With SevenNet-l3i5 (machine-learned potential), we obtain for AuAgCu [Imm2] (remark: doubtful: it relaxed to a cell whose proportions differ from the given one's by over 8%) a cell volume (Z = 2) of 96.32 Å³.

With PET-OMAD-S (machine-learned potential), we obtain for WZn2GeO6 [R3] a cell volume (hexagonal axes) of 355.8 Å³, a number of formula units Z of 3 and a volume per atom of 11.86 Å³.

With r2SCAN, we obtain for CuTaTi2 [P4/mmm] a cell volume (4 atoms) of 64.16 Å³.

Calculations on PtCo2Fe5 [I-4m2] with MACE-MPA-0 (machine-learned potential) (remark: doubtful: the cells may differ in a second way, such as a distortion that only some of them made, so their differences needn't come from the stated change) yield a cell volume of 197.9 Å³, a number of formula units Z of 2 and a volume per atom of 12.37 Å³.

Calculations on Cr9W3Mo [R3m] with HSEsol yield a cell volume (hexagonal axes, 39 atoms) of 483.7 Å³.

With PBEsol, we obtain for Bi4CaSrBa2Li4 [C2/m] a cell volume (24 atoms) of 701.8 Å³.

Calculations on WPbCaO6 [P312] with r2SCAN yield a cell volume of 125.7 Å³ and a number of formula units Z of 1.

Calculations on MgBi4S7 [P-3m1] with r²SCAN+rVV10 yield a cell volume of 297.1 Å³ and a number of formula units Z of 1.

With r²SCAN+U, we obtain for FeSeO3F [P21/c] a cell volume of 310.3 Å³, a number of atoms in the cell of 24 and a volume per atom of 12.93 Å³.

With PBEsol, we obtain for Al3Ni2Pt [P4/mmm] a cell volume (6 atoms) of 75.64 Å³.

With r²SCAN+rVV10, we obtain for thallium zirconium chloride (Tl2ZrCl6) [P21/c] a cell volume (18 atoms) of 492.5 Å³.

With optB86b-vdW, we obtain for full-Heusler InMnCu2 a cell volume (Z = 4) of 232.3 Å³.

Calculations on AgYOSe [R3m] with PBEsol yield a cell volume (hexagonal axes) of 217.3 Å³ and a number of atoms in the cell of 12.

With RPBE, we obtain for Hg5SeTe4 [Cm] a cell volume of 739.0 Å³ and a number of formula units Z of 2.

With GFN1-xTB (tight binding), we obtain for Si5C3 [Cm] a cell volume (Z = 2) of 219.1 Å³.

Calculations on cubic sodium thiophosphate with PBEsol+D3 yield a cell volume of 322.5 Å³, a number of formula units Z of 2 and a volume per atom of 20.15 Å³.